formula  symmetry  functional  unit cell volume (hexagonal axes) [Å³]  number of formula units Z
CaSc2SnO6  R3  PBEsol  369.6  3